DFT results

We ran MEAM (force field) on PtCu (P4/mmm) and found that its cell volume V (Z = 1) is 27.01 Å³.
We ran DFT-PBEsol on Ti4Mo2Mn7 (R-3m) and found that its cell volume V (hexagonal axes) is 499.2 Å³, its number of formula units Z is 3 and its volume per atom is 12.80 Å³.
When AlB2-type zirconium diboride (P6/mmm) is calculated with revPBE, the cell volume (Z = 1) is 31.21 Å³.
When InBiO4 (I4_1md) is calculated with DFT (r2SCAN), the unit cell volume is 322.1 Å³ and the number of formula units Z is 4.
When In2BrCl (Pm) is calculated with TM, the cell volume (4 atoms) is 116.0 Å³.
When Al4PAsSb2 (R3m) is calculated with DFT (LDA), the unit cell volume (hexagonal axes, 24 atoms) is 591.1 Å³.
We ran DFT-PBEsol on WMnP2 (P6_3/mmc) and found that its unit cell volume is 105.4 Å³ and its number of atoms in the cell is 8.
We ran DFT-PBE on MoTi3Si3Ge (Pm) and found that its volume of the unit cell (Z = 1) is 120.3 Å³.
We ran PET-OMat-S (machine-learned potential) on In2Co2YLa3 (Cm) and found that its unit cell volume (16 atoms) is 426.6 Å³.
We ran DFT (r2SCAN) on Zr2TlC (R-3m) and found that its unit cell volume (hexagonal axes) is 221.9 Å³, its number of atoms in the cell is 12 and its volume per atom is 18.49 Å³.
When sodium yttrium sulfide (NaYS2) (R-3m) is calculated with PET-OMAD-S (machine-learned potential), the unit cell volume (hexagonal axes) is 265.1 Å³, the number of atoms in the cell is 12 and the volume per atom is 22.09 Å³.
We ran hybrid DFT (HSE06) on La5NaSi12O2N20 (P4) and found that its unit cell volume is 496.8 Å³, its number of formula units Z is 1 and its volume per atom is 12.42 Å³.
When Ti3HfN4Cl4 (Cmm2) is calculated with PBE+D3(BJ), the cell volume is 412.3 Å³ and the number of formula units Z is 2.
When Ta2NbO8 (P-1) is calculated with DFT (r2SCAN), the conventional cell volume is 292.8 Å³ and the number of atoms in the cell is 22.
We ran DFT (r2SCAN) on NiCaGe2 (Cmcm) and found that its unit cell volume (16 atoms) is 291.4 Å³ and its volume per atom is 18.21 Å³.
We ran r2SCAN+U on MoNb3O8 (Cm) and found that its volume of the unit cell (24 atoms) is 333.1 Å³.